At the PBEsol+DMFT level, CoNi2 (C2/m, no. 12) (under uniaxial strain of -3% in the [010] direction, other dimensions fixed) shows a largest persistent d-electron local moment in the paramagnet of 0.977 μ_B, a largest unscreened (instantaneous) d-shell local moment of 1.653 μ_B and a mass enhancement factor of 2.276.
At the PBEsol+DMFT level, C substituting for N (site 2 of 2) in Hf4CrN3 (P63/mmc) (5.56% C) shows a largest persistent d-electron local moment in the paramagnet of 3.165 μ_B and a largest unscreened (instantaneous) d-shell local moment of 3.544 μ_B.